{"formula": "Mn₄OsPd₃", "sg": "I4mm, no. 107", "xc": "r2SCAN", "unit cell volume [Å³]": 230.1, "number of atoms in the cell": 16}
{"formula": "MoCo2Rh", "sg": "Ama2", "xc": "r2SCAN", "conventional cell volume [Å³]": 200.6, "number of atoms in the cell": 16}
{"formula": "SrMgTiPt₂", "sg": "I4̄m2, no. 119", "xc": "r2SCAN", "unit-cell volume (10 atoms) [Å³]": 211.3, "volume per atom [Å³]": 21.13}
{"formula": "CuAgBr₂", "sg": "R3m, no. 160", "xc": "PBE", "volume of the conventional unit cell (hexagonal axes) [Å³]": 316.7, "number of atoms in the cell": 12, "volume per atom [Å³]": 26.40}
{"formula": "Fe₅Co₄Pd", "sg": "P4/mmm, no. 123", "xc": "EAM (force field)", "remark": "doubtful: it relaxed to a cell whose proportions differ from the given one's by over 8%", "cell volume (Z = 1) [Å³]": 117.0}
{"formula": "Rh₅Al₂Si", "sg": "Pbam, no. 55", "xc": "r2SCAN", "conventional cell volume [Å³]": 212.2, "number of formula units Z": 2, "volume per atom [Å³]": 13.26}
{"formula": "IrRuPt₂O₈", "sg": "Immm, no. 71", "xc": "PBEsol", "remark": "doubtful", "unit cell volume [Å³]": 255.1, "number of formula units Z": 2}
{"formula": "V2RhCo", "sg": "P4/mmm", "xc": "PBEsol", "unit-cell volume [Å³]": 48.98, "number of formula units Z": 1}
{"formula": "CrFePt₆", "sg": "P4/mmm, no. 123", "xc": "PBEsol", "unit cell volume (8 atoms) [Å³]": 115.1}
{"formula": "HfNb₆C₂N₅", "sg": "Imm2, no. 44", "xc": "PET-MAD-S 1.6 (machine-learned potential)", "cell volume V [Å³]": 312.9, "number of atoms in the cell": 28}
{"formula": "Ba₂SeTe", "sg": "Pmmn, no. 59", "xc": "PBEsol", "cell volume [Å³]": 307.4, "number of formula units Z": 2}
{"formula": "InGa₄Sb₂As₃", "sg": "Imm2, no. 44", "xc": "r2SCAN", "volume of the unit cell [Å³]": 525.3, "number of formula units Z": 2}
{"formula": "ZrW", "sg": "Fd3̄m, no. 227", "xc": "OFR2", "unit cell volume (Z = 8) [Å³]": 289.6}
{"formula": "CaThSc2Si2", "sg": "P4/nmm", "xc": "PBEsol", "unit-cell volume (Z = 2) [Å³]": 280.6, "volume per atom [Å³]": 23.38}
{"formula": "TaNbC₂", "sg": "P4/mmm, no. 123", "xc": "PBE", "volume of the unit cell [Å³]": 44.90, "number of formula units Z": 1}
{"formula": "nitrosyl fluoride", "sg": "P2₁2₁2₁, no. 19", "xc": "HSE06+D3", "volume of the unit cell [Å³]": 197.5, "number of atoms in the cell": 12, "volume per atom [Å³]": 16.46}
{"formula": "Ba₄Zn₂PNAs₂", "sg": "Pm, no. 6", "xc": "PBEsol+D3(BJ)", "unit-cell volume (10 atoms) [Å³]": 267.0, "volume per atom [Å³]": 26.70}
{"formula": "BaDy₂NiS₅", "sg": "I4/mcm, no. 140", "xc": "PBE", "unit cell volume [Å³]": 780.5, "number of formula units Z": 4, "volume per atom [Å³]": 21.68}
{"formula": "TlAs2O6", "sg": "P-31m", "xc": "r2SCAN", "cell volume V (9 atoms) [Å³]": 110.7}
{"formula": "Cs₃Sn₂Br₇", "sg": "I4/mmm, no. 139", "xc": "r²SCAN+rVV10", "volume of the unit cell (24 atoms) [Å³]": 972.0}
{"formula": "ScCuOS", "sg": "R3̄m, no. 166", "xc": "HSE06", "conventional cell volume (hexagonal axes) [Å³]": 328.5, "number of formula units Z": 6, "volume per atom [Å³]": 13.69}
{"formula": "rhombohedral cesium germanium bromide", "xc": "HSE06+D3", "cell volume (hexagonal axes, 15 atoms) [Å³]": 512.2}
{"formula": "RuRe2O6", "sg": "P321", "xc": "r2SCAN", "volume of the unit cell [Å³]": 280.0, "number of formula units Z": 3}
{"formula": "magnesium hafnate", "sg": "Cmcm, no. 63", "xc": "PBEsol", "unit-cell volume (20 atoms) [Å³]": 220.0}